MS2 run on Be2 Cl1 Ga1 N2 (P-6m2) finished: unit-cell volume (Z = 1) = 59.73 Å³
rev-vdW-DF2 run on Ge3 Sc5 (P63/mcm) finished: unit-cell volume (16 atoms) = 317.6 Å³
r²SCAN+SOC run on Rh3 Sb1 Zn2 (P-3m1) finished: unit-cell volume = 87.07 Å³, number of formula units Z = 1
r²SCAN run on Ga2 Nb1 Ta2 (P4/mbm) finished: unit-cell volume (10 atoms) = 165.4 Å³, volume per atom = 16.54 Å³
r²SCAN+rVV10 run on Ca2 F1 Sb1 (Cmce) finished: unit-cell volume = 793.3 Å³, number of atoms in the cell = 32
r²SCAN run on TaNb2Al12 (Cm) finished: unit-cell volume (Z = 2) = 501.6 Å³
r²SCAN run on Fe3Rh4In (P4/mmm) finished: unit-cell volume = 113.7 Å³, number of atoms in the cell = 8, volume per atom = 14.21 Å³
PBE+rVV10L run on Ga1 In1 Te2 (I222) finished: unit-cell volume = 476.6 Å³, number of formula units Z = 4
r²SCAN run on ordered Mg0.5Zn0.5Se0.5Te0.5 (R3m) finished: unit-cell volume (hexagonal axes) = 331.6 Å³, number of atoms in the cell = 12
TPSS run on MgCd2SSe2 (P3m1) finished: unit-cell volume (6 atoms) = 129.2 Å³, volume per atom = 21.53 Å³
PBE run on ordered Ta0.5Nb0.5P (Cm) finished: unit-cell volume = 255.5 Å³, number of atoms in the cell = 16, volume per atom = 15.97 Å³
SevenNet-0 (machine-learned potential) run on Bi1 Ge2 Li1 O6 (P4/mmm) finished: unit-cell volume (Z = 1) = 109.6 Å³, volume per atom = 10.96 Å³